Calculated properties

According to WC, Zn6S4SeTe (P3m1) (remark: doubtful: the gap is so narrow that the bands may be crossed or inverted) has a calculated band gap of 0.1 eV. At the HSE level, In(HF2)F2 (C2/c) shows a calculated band gap of 6.7 eV. At the GW (G0W0@PBEsol) level, SrCaZrPbO₆ (R3, no. 146) (uniaxial strain ∥ [1-100]: +1.6%, transverse dimensions constant) shows a calculated band gap of 3.5 eV. At the HSE level, NaAg3Ti2Se6 (Cm) shows a calculated band gap of 1.1 eV. At the HSE level, Zr₂At₃Cl₃ (Amm2, no. 38) shows a calculated band gap of 0.7 eV. According to HSE, Sr₂FePtO₆ (P2₁/c, no. 14) has a calculated band gap of 0.4 eV. According to HSE, Sr₄SnN₄ (P-1, no. 2) has a calculated band gap of 1.7 eV. According to r²SCAN, BaTe (P63/mmc) has a calculated band gap of 1.7 eV.